Calculated properties

| Compound | Space group | Method | Remark | Result |
|---|---|---|---|---|
| tetragonal Ag₂Cu₂O(SeO₄) | No. 127 | r2SCAN+rVV10 | - | net moment 0.00 μB per formula unit |
| trigonal (CH₄)₂(S₆) | No. 147 | r2SCAN+rVV10 | - | total spin moment 0.00 μB/formula unit |
| rhombohedral Ba₄MgIr₃O₁₂ | No. 166 | r2SCAN | - | net moment 0.00 μB/formula unit |
| monoclinic RbTc(PO₄)₂ | No. 12 | r2SCAN | - | net moment 2.00 μB/formula unit |
| cubic YPo | No. 225 | r2SCAN | - | total magnetic moment per formula unit 0.00 μB |
| Sr2YSbO6 | P21/c | r2SCANh | - | total spin moment 0.00 μB per formula unit |
| trirutile CoTa₂O₆ | - | revPBE+D3 | D3 may have made this false; in its own antiferromagnetic order | total magnetic moment 0.00 μB per formula unit |
| orthorhombic Ba₃O₂(O₂) | No. 44 | r2SCAN | - | total spin moment 0.00 μB/formula unit |
| hexagonal TlMo₃Te₃ | No. 176 | PBEsol | - | magnetic moment 0.00 μB/formula unit |
| triclinic Ba₁₀MgMn₆O₂₄F₂ | No. 1 | r2SCAN+U | - | net magnetic moment 14.00 μB per formula unit |
| KLiHgS2 | P3m1 | r2SCAN+rVV10 | - | magnetic moment 0.00 μB per formula unit |
| trigonal Cs₂PdAu | No. 164 | r2SCAN+rVV10 | - | magnetic moment per formula unit 0.00 μB |
| hexagonal Ca₂Si | No. 194 | HSE06+D3 | - | magnetic moment 0.00 μB per formula unit |
| Ti3CrMo2N6 | P-6 | PBE | - | magnetic moment per formula unit 0.46 μB |
| cubic Zr₃SiO₈ | No. 215 | r2SCAN | - | total magnetic moment 0.00 μB/formula unit |
| monoclinic CaMn(SO₄)₂ | No. 12 | r2SCAN+U | - | magnetic moment 0.00 μB per formula unit |
| tetragonal CoAg | No. 129 | HSE06 | another spin order may be lower | magnetic moment 1.99 μB/formula unit |
| VP2O7 | C2/c | r2SCAN | - | total magnetic moment 0.00 μB per formula unit |
| KCrCl3 | I4/mcm | r2SCAN+U | - | net moment per formula unit 4.0 μB |
| trigonal Cu₂Se | No. 164 | PBEsol | - | magnetic moment 0.00 μB/formula unit |
| orthorhombic RaLu₂O₄ | No. 63 | r2SCAN | - | total magnetic moment per formula unit 0.00 μB |
| YNi3ZnAl | P-62m | r2SCAN | - | magnetic moment per formula unit 0.00 μB |
| tetragonal Sr₂ZnO₂I₂ | No. 139 | r2SCAN+rVV10 | - | magnetic moment per formula unit 0.00 μB |
| tetragonal CsGdRu₄Si₂As₂ | No. 123 | r2SCAN | the magnetic order is undecided | net moment 7.08 μB per formula unit |
| Sc2GaAl | Cmcm | r2SCAN | the magnetic order is undecided | magnetic moment 0.3 μB/formula unit |
| triclinic YBiIrSe₅ | No. 2 | r2SCAN+rVV10 | - | total spin moment 0.00 μB per formula unit |
| NiRe2O8 | P-3 | PBE | - | net magnetic moment 2.00 μB/formula unit |
| cubic PrAg₂In | No. 225 | PBEsol+SOC | not the ground state | net moment 2.13 μB/formula unit |
| trigonal BaCu₂SnS₄ | No. 152 | r2SCANh | - | total spin moment 0.00 μB per formula unit |
| hexagonal Cs₂SnGe₃O₉ | No. 176 | HSE06 | - | magnetic moment 0.00 μB per formula unit |
| orthorhombic Ba₆Mn₅O₁₆ | No. 64 | r2SCAN+U | - | magnetic moment 0.00 μB per formula unit |
| BaGa4O7 | C2/c | r2SCAN | - | net magnetic moment 0.00 μB/formula unit |